According to r²SCAN+U shifted to the HSE06 gap, MgFeRhO4 (P4122) has a photon energy hν at the 1 per micron onset of direct absorption of 2.81 eV, a calculated absorption onset relative to the band gap of 0.06 eV, a photon energy hν at the 10 per micron onset of direct absorption of 3.06 eV, a direct absorption coefficient at 589 nm of 0.00 per μm and a maximum theoretical PV efficiency for a 0.5-micrometer-thick absorber (direct absorption only) of 6.9 %.
According to r2SCAN, B2PSb (R3m, rhombohedral) (under uniaxial strain of +1% in the [11-20] direction) (remark: without LO-TO splitting) has a top zone-centre optical mode of 780 1/cm.
At the EAM (force field) level, the Ti-Cu-Al compound TiCu2Al (Fm-3m, cubic) (under biaxial strain of +1% in the (110) plane) (remark: without LO-TO splitting) shows a top zone-centre optical mode of 243 1/cm.
At the r²SCAN+SOC level, BiMgInCl6 (bismuth magnesium indium chloride) (P-31c, trigonal) shows a SOC-corrected r2SCAN band gap of 2.14 eV.
According to HSE06, AgAsS2 (P2_1/c, monoclinic) has a calculated E_g^dir of 1.46 eV and a bandgap calculated with spin–orbit coupling (SOC) of 1.22 eV. In the lab, AgAsS2 (phase not stated) shows a smallest direct gap of 2.14 eV (293 K, photoconductivity spectral maximum) and a band gap of 2.08 eV (295 K, indirect, polarization perpendicular to crystal axis, indirect absorption edge).
According to r2SCAN, AgCu3O4 (silver copper oxide) (P4_2/m, tetragonal) has a bulk-to-shear modulus ratio of 7.01, a longitudinal speed of sound of 4.97 km/s, a S-wave velocity V_S of 1.72 km/s, an average elastic wave velocity v_m of 1.96 km/s, a Debye characteristic temperature of 260 K and a κ_ph,min of 0.93 W/(m K).
At the r²SCAN+rVV10 level, γ-Li3PO4(101) deposited on cubic InP(100) shows an ideal work of separation of 0.780 J m⁻², a closest atomic contact across the interface of 2.18 Å and a dipole-induced potential shift at the interface of -0.839 eV.
According to r2SCAN, the Sr-Pd compound SrPd2 (P6_3/mmc, hexagonal) has a lightness in the CIE L*a*b* color space of 77, an a* (CIELAB colour) of 0.00, a b* value of 2 and a metric chroma C*_ab of 2.
According to r2SCAN, calcium tin oxide (CaSnO3) (C2/c, monoclinic) has a bulk modulus K of 167 GPa. In the lab, CaSnO3 (GdFeO3-type perovskite, Pnma) shows a bulk modulus of 163 GPa (isothermal, from high-pressure compression).
According to r²SCAN+rVV10, Nb2Se9 (P-1) has an electron band mass of 1.30 m_e.
At the r2SCAN level, Y2Pt4Ga3Ge (P-4m2) shows an ε″ (interband, 0.5 eV) of 80, an ε″ (interband, 0.75 eV) of 59, an ε″ (interband, 1 eV) of 47, an ε″ (interband, 1.25 eV) of 37, an ε″ (interband, 1.5 eV) of 23 and an ε″ (interband, 2 eV) of 17.
At the r²SCAN+U level, pyrochlore Tl2Mn2O7 (600 K) shows a cubic-to-harmonic force ratio in percent at classical thermal displacements of 19, a 4ph percentage of the scattering rate of heat-carrying modes of 22 and a Wigner coherence term as a percentage of total κ_L of 42.
According to r²SCAN with HSE06 band edges, Cr on Ti's site in Ba2Ti4O9F2 (C2/m) (site 4i at 0.17 0 0.23) (remark: further charges may be stable) has a ZPL of the conduction-band-to-defect transition (initial charge state +1) of 2.14 eV, a d_FC (electron capture, initial charge state +1) of 0.95 eV, an average phonon energy for electron capture in charge state +1 of 82 meV, a lower-bound estimate of the Huang–Rhys parameter S for electron trapping in charge state +1 of 11.6, a classical electron capture barrier for charge state +1 of 0.38 eV and an emission peak energy for radiative electron capture in charge state +1 of 1.19 eV.
At the r²SCAN+SOC level, the Mo-Mn compound Mo3Mn (Cmmm, orthorhombic) shows a magnetic anisotropy constant K of 0.52 MJ/m³ and a magnetocrystalline energy of 0.20 meV per magnetic atom.
At the r²SCAN+D3(BJ) level, PbZnTe2 (lead zinc telluride) (R3m, rhombohedral) (under biaxial strain of -1% in the (0001) plane) (remark: without LO-TO splitting) shows a top zone-centre optical mode of 214 1/cm.
According to r²SCAN+rVV10, Ba3La2PuTe6 (barium lanthanum plutonium telluride) (C2/m, monoclinic) has an unscreened plasma frequency of 2.80 eV, a root-mean-square Fermi velocity of 4.80 ×10⁵ m/s, a product of resistivity and mean free path of 32.9 ×10⁻¹⁶ Ω m², a minimum plasma frequency of 2.67 eV, a ħω_p (max) of 2.87 eV and a ρ_0λ along the best axis of 31.2 ×10⁻¹⁶ Ω m².
According to HISS, TiMoRu6 (P4/mmm) has a DOS within ~0.2 eV of E_F of 0.833 states/eV per atom.
At the r2SCAN level, Zr3TaRu4 (R-3m) shows a ⟨V_Bader⟩(Zr) of 12.8 Å³, a ⟨V_Bader⟩(Ta) of 14.6 Å³ and a ⟨V_Bader⟩(Ru) of 20.5 Å³.
At the r2SCAN level, layered perovskite Na2La2Ti3O10 shows a mean LO phonon frequency ω_LO of 63 meV.
According to r2SCAN, W2O3(PO4)2 (Pnma) has a square root of the a-axis mean-square displacement of O at 298 K of 0.101 Å, a square root of the b-axis mean-square displacement of O at 298 K of 0.102 Å and a r.m.s. amplitude of thermal vibration of O along the c-axis at T = 298 K of 0.101 Å.
At the r2SCAN level, lithium perrhenate (LiReO4) (C222_1, orthorhombic) shows a net magnetization of 0.00 μB per atom.
At the PET-OMat-S (machine-learned potential) level, the La-Y-In-Zn compound LaYInZn (F-43m, cubic) shows a wavenumber of the lowest-lying optical phonon at the Brillouin zone centre (negative if imaginary) of 88.39 1/cm.
According to r2SCAN, the Li-Rh-Al compound Li2RhAl (F-43m, cubic) has an elastic shear modulus of 40.1 GPa, an elastic modulus of 104 GPa, a Poisson's ratio ν of 0.30, a crystal density of 4.51 g/cm3, a bulk modulus −V(∂P/∂V) of 86.8 GPa and a Ranganathan–Ostoja-Starzewski anisotropy index of 1.1.
At the r²SCAN+U level, Co2ScSbO6 (R3, rhombohedral) shows an E above hull of 6 meV/atom, a crystal density of 5.68 g/cm3 and a ΔE_f with SOC of -2.100 eV/atom.
At the r²SCAN+rVV10 level, Zn(0001) on a molybdenum disilicide-structured WSi2(110) substrate shows an ideal work of separation of 2.05 J m⁻², a metal–substrate work of adhesion W_a (not exceeding 2σ_metal) of 1.15 J m⁻², a contact angle of 0 deg and an interlayer distance at the interface of 2.43 Å.
At the r²SCAN+rVV10 with HSE06 band edges level, trigonal CaCd2As2(0001)/hexagonal AcCl3(10-10) shows a valence band offset (CaCd2As2 relative to AcCl3) of 3.78 eV and a conduction band offset (CaCd2As2 relative to AcCl3) of -1.59 eV.
At the r2SCAN level, Sr2IF3 (C2/m) shows a first-neighbor distance r(Sr–F) of 2.35 Å and a first-neighbor distance r(I–F) of 3.43 Å.
According to r2SCAN, the Mo-Al compound Mo4Al (I4/m, tetragonal) has a Mo 4d electron count per atom (filled states) of 5.2, a normalized first moment of the occupied Mo 4d projected density of states about E_F of -2.52 eV, an Al 3p electron count per atom (filled states) of 2.2 and a normalized first moment of the occupied Al 3p projected density of states about E_F of -3.06 eV.
According to r²SCAN with HSE06 band edges, Pm on Sr's site in SrGaTaO5 (C2/c) (in the growth that favours it most) (remark: further charges may be stable) has a formation energy E_f of the defect with charge +1 for a Fermi level at the top of the valence band of -3.34 eV and a formation energy E_f of the defect with charge 0 for a Fermi level at the top of the valence band of 1.45 eV.
At the HSE06 level, Tl3TiF6 (thallium titanium fluoride) (Immm, orthorhombic) shows a calculated energy band gap of 2.02 eV.
According to r2SCAN, Ta3Nb4Ru (P4/mmm) has a bare Drude plasma energy of 6.44 eV, a smallest eigenvalue of the unscreened plasma frequency tensor of 4.44 eV, a lowest plasmon energy of 21.67 eV, a quasi-static Q_LSPR (−ε_1/ε_2) at 633 nm of 0.38, a solar absorptance α_s (opaque) of 33 % and a T_vis of a 10 nm film of 21 %.
According to r²SCAN+rVV10, C8H4O4Sn (C2, monoclinic) has a ∂E_g/∂p of -93.4 meV/GPa, a calculated band gap volume deformation potential of 1.45 eV, a calculated dE_g^dir/d ln V of 1.50 eV and a bulk modulus −V(∂P/∂V) of 15.5 GPa.